Calculated properties

Compound; Symmetry; Case; Theory; Remark; Result
MgMoF5; C2/c; neutral Mg-on-Mo antisite, 28-atom cell; DFT (LDA); not the ground state; "net spin moment of the cell 8 μB; largest spin moment on one atom 1.828 μB"
RbTcCl6; R-3m; -; r²SCAN+rVV10; -; "mean Bader charge (Rb) 0.88 e; mean Bader charge (Tc) 1.82 e; mean Bader charge (Cl) -0.45 e"
C15H26O3S; P1; -; r²SCAN+rVV10; -; "elastic constant (C45) -2.2 GPa; elastic constant (C46) -1.1 GPa; elastic constant (C56) -1.2 GPa"
Cu6TeSe6; R-3m; -; SevenNet-l3i5 (machine-learned potential); -; lowest optical phonon at the zone centre (negative if imaginary) 28.55 cm⁻¹
BaBiO(AsO4); P-1; electron transport; r²SCAN + SOC; -; "Seebeck coefficient at 900 K (doping 1e+18 per cm³) -726 μV/K; Seebeck coefficient at 900 K (doping 1e+19 per cm³) -528 μV/K; Seebeck coefficient at 900 K (doping 1e+20 per cm³) -331 μV/K; Seebeck coefficient at 900 K (doping 1e+21 per cm³) -139 μV/K"
CuInHfSe3; P21/m; -; DFT-r2SCAN; -; "electrons per atom (filled shells, Cu 3d) 9.7; band centre from the valence band top (filled shells, Cu 3d) -2.47 eV; electrons per atom (filled shells, In 5s) 1.9; band centre from the valence band top (filled shells, In 5s) -3.50 eV; electrons per atom (filled shells, In 5p) 0.9; electrons per atom (filled shells, Hf 5d) 2.7"
Ca2PtSnO6; P21/c; Sn on Pt's site; r²SCAN with HSE06 band edges; Its formation energy is below zero at every Fermi level, so either the crystal takes up this defect in bulk, or a competing phase that would limit it isn't listed; "unpaired electrons (charge +1) 1; unpaired electrons (charge 0) 0.00"
Au2ZrP2; P-3m1; -; OFR2; -; volume 18 Å³/atom